Compound, Space group, Case, Functional, Remark, Result
ZnNa3K3F8, R-3m, -, r2SCAN shifted to the HSE06 gap, -, threshold energy for direct absorption of 1 per micrometer 8.12 eV; calculated E_onset − Eg 0.96 eV; threshold energy for direct absorption of 10 per micrometer 8.62 eV; direct-transition absorption coefficient α(589 nm) 0.00 per μm; ideal PCE at 0.5 μm absorber thickness (direct transitions only) 0.0 %
InSiP, R3m, -, BLYP, -, calculated smallest direct gap 0.546 eV
LiAs, P21/c, hole carriers, r2SCAN+SOC, "The undoped crystal's own electrons and holes change the coefficient by 10 μV/K or more up to 10¹⁹ per cm³ at 900 K, and the second set's often at heavier doping and lower temperature too. Those values hang on the gap, and on giving electrons and holes the same relaxation time. r2SCAN usually makes a gap too narrow. HSE06 gives these bands a gap of 0.98 eV", thermopower S with 1e+18 carriers/cm³ at room temperature 507 μV K⁻¹; thermopower S with 1e+19 carriers/cm³ at room temperature 310 μV K⁻¹; thermopower S with 1e+20 carriers/cm³ at room temperature 126 μV K⁻¹; thermopower S with 1e+21 carriers/cm³ at room temperature 34 μV K⁻¹
WP5O15, P21/m, -, r2SCAN+U+rVV10, -, elastic stiffness C11 60.4 GPa; elastic stiffness C12 31.2 GPa; elastic stiffness C13 13.7 GPa; elastic stiffness C22 106 GPa; elastic stiffness C23 21.3 GPa; elastic stiffness C33 54.7 GPa
CuCoHf, Cmcm, -, r²SCAN, -, N(EF) including spin-orbit coupling 0.71 per eV per atom; E_coh with spin-orbit coupling 5.04 eV per atom
BiIn4Mg3, C2/m, -, r²SCAN, -, mean Bader atomic volume of magnesium 8.9 Å^3; mean Bader atomic volume of indium 32.0 Å^3; mean Bader atomic volume of bismuth 42.4 Å^3
PtTiSi, P-62m, -, PET-MAD-S 1.6 (machine-learned potential), -, ΘD (elastic) 369.8 K
SrZnSbI, R-3m, -, r2SCAN+rVV10, -, calculated minimum direct energy gap 0.22 eV; calculated Eg (with SOC) 0.00 eV
In6HfMg5, Immm, -, r²SCAN, -, Hf 5d projected DOS at the Fermi level (states/eV per Hf atom) 1.22; In 5s projected DOS at the Fermi level (states/eV per In atom) 0.085; In 5p projected DOS at the Fermi level (states/eV per In atom) 0.34
FeMn3Sc2, Cmcm, -, r²SCAN, -, average volume per atom 16.0 Å³/atom
Rh12SrB6 (11-23), R-3m, -, r²SCAN, -, surface energy σ 2.06 J/m²
Sr2Ca, I4/mmm, "(110) surface, 11.6 Å film", HSE12, -, work function φ 2.59 eV